HISS gives Cd_{In} in fluorite-type PtIn₂ (1 in 16) a density of states N(E) averaged over approximately EF ± 0.4 eV of 0.342 states/eV per atom.

r2SCAN gives monoclinic CoAl₃ [#12] (no spin) an atomic volume of 14 Å³/atom.

r2SCAN gives LaTaCo [P4/nmm] an interband part of Im ε(ω) at a photon energy of 0.5 eV of 30, an interband part of Im ε(ω) at a photon energy of 0.75 eV of 15, an interband part of Im ε(ω) at a photon energy of 1 eV of 15, an interband part of Im ε(ω) at a photon energy of 1.25 eV of 23, an interband part of Im ε(ω) at a photon energy of 1.5 eV of 27 and an interband part of Im ε(ω) at a photon energy of 2 eV of 22.

r2SCAN predicts that tetragonal Pt₅GaSb [#123] has a DOS at EF with SOC of 0.17 per eV per atom.

G₀W₀@HSE06 gives orthorhombic KGaSnSe₄ [#23] (on the r2SCAN+rVV10 structure) a calculated band-gap energy of 3.5 eV. Experiment gives KGaSnSe4 (γ, cubic, Pa-3) a band gap of 2.1 eV.

r2SCAN predicts that cubic Ba₂TbReO₆ [#225] has a colour parameter L* of 37, an a* coordinate in CIELAB color space of -4, a b* of -12 and a chroma C* of 12.

HSE06 gives Zn2TiO4 [P4322] a calculated band-gap energy of 4.2 eV. Experiment gives Zn2TiO4 (cubic inverse spinel, Fd-3m) an optical gap of 3.56 eV (direct Tauc plot, phase assigned within multiphase powder, diffuse reflectance Tauc plot).

HSE06 predicts that mobile electrons in low-temperature La₂WO₆ (remark: The electrons are so heavy that they may hop rather than move in bands, which the calculation assumes) has a Seebeck coefficient at 600 K and a carrier concentration of 1e+18 cm⁻³ of -762 μV/K, a Seebeck coefficient at 600 K and a carrier concentration of 1e+19 cm⁻³ of -564 μV/K, a Seebeck coefficient at 600 K and a carrier concentration of 1e+20 cm⁻³ of -365 μV/K and a Seebeck coefficient at 600 K and a carrier concentration of 1e+21 cm⁻³ of -165 μV/K.

r²SCAN + SOC gives electrons in Zr2TiSe6 [C2/m] (remark: The undoped crystal's own electrons and holes change the coefficient by 10 μV/K or more up to 10¹⁹ per cm³ at 300 K, up to 10²⁰ at 600 K and up to 10²⁰ at 900 K, and the second set's often at heavier doping and lower temperature too. Those values, of which some even have their sign reversed, hang on the gap, and on giving electrons and holes the same relaxation time. r2SCAN usually makes a gap too narrow. HSE06 gives these bands a gap of 0.47 eV) a max. power factor/τ (T = 300 K) of 20 ×10¹⁰ W/(m K² s), a max. power factor/τ (T = 600 K) of 43 ×10¹⁰ W/(m K² s) and a max. power factor/τ (T = 900 K) of 54 ×10¹⁰ W/(m K² s).

r2SCAN gives monoclinic Cd₃HgZn₂Te₆ [#8] (+3% biaxial strain in the (100) plane, other dimensions held) a minimum optical phonon frequency ω_min at the Γ point (imaginary modes negative) of 26.94 1/cm.

r2SCAN gives trigonal Li₂CeN₂ [#164] a crystallographic density Dx of 5.02 g/cm^3, an energy relative to competing phases of -145 meV per atom and a cohesive energy of 4.46 eV per atom.

MACE-MPA-0 (machine-learned potential) gives SrV10O15 [Cmce] (remark: doubtful: it relaxed to a cell whose proportions differ from the given one's by over 8%) a minimum optical phonon frequency ω_min at the Γ point (imaginary modes negative) of -187.2 1/cm.